Calculated properties

## Ca2V2O7 (P-1, #2), O 1s XPS peak, reference: IrO2, in space group 136
r2SCAN results
binding energy with respect to the top of the valence band: 527.78 eV
core-level shift: -2.22 eV
initial-state shift: -3.58 eV
final-state contribution to the core-level shift: 1.36 eV

## Zn(H2PO2)2 (Pmma, #51), Zn 2p XPS peak, reference: zinc, in space group 194
r2SCAN results
binding energy with respect to the top of the valence band: 1019.67 eV
core-level shift: -2.13 eV
initial-state shift: -4.94 eV
final-state contribution to the core-level shift: 2.80 eV

## Li2TaNbO6 (R3), Nb 3d5/2 core level
HSE06 results
binding energy with respect to the top of the valence band: 202.84 eV

## gamma-Bi2Sn2O7, Sn 3d XPS peak, reference: white tin, in space group 141
r2SCAN results
binding energy with respect to the top of the valence band: 484.27 eV
core-level shift: -0.63 eV
initial-state shift: -2.23 eV
final-state contribution to the core-level shift: 1.60 eV

## cubic BaTiO3 (Pm-3m), O 1s core level, reference: IrO2, in space group 136
r2SCAN results
binding energy with respect to the top of the valence band: 527.48 eV
core-level shift: -2.52 eV
initial-state shift: -3.50 eV
final-state contribution to the core-level shift: 0.99 eV

## Sc3AlO6 (R-3, #148), O 1s XPS peak, reference: IrO2, in space group 136
r2SCAN results
binding energy with respect to the top of the valence band: 527.75 eV
core-level shift: -2.25 eV
initial-state shift: -4.12 eV
final-state contribution to the core-level shift: 1.87 eV

## alpha-AlF3 (R-3c), Al 2p core level, reference: aluminium, in space group 225
r2SCAN results
binding energy with respect to the top of the valence band: 71.96 eV
core-level shift: -0.74 eV
initial-state shift: -4.42 eV
final-state contribution to the core-level shift: 3.69 eV

## Ge4Te3Se (R3m, #160), Ge 3d5/2 XPS peak
HSE06 results
binding energy with respect to the top of the valence band: 29.43 eV

## CuV3(PO4)6 (R3, #146), O 1s XPS peak, reference: IrO2, in space group 136
r2SCAN results
binding energy with respect to the top of the valence band: 528.56 eV
core-level shift: -1.44 eV
initial-state shift: -2.97 eV
final-state contribution to the core-level shift: 1.53 eV

## Ga7AlSb8 (F-43m, #216), Sb 3d XPS peak, reference: antimony, in space group 166
r2SCAN results
binding energy with respect to the top of the valence band: 527.76 eV
core-level shift: -0.44 eV
initial-state shift: -0.85 eV
final-state contribution to the core-level shift: 0.40 eV

## inverse spinel Zn2SnO4 (P4122, #91), O 1s XPS peak
HSE06 results
binding energy with respect to the top of the valence band: 526.92 eV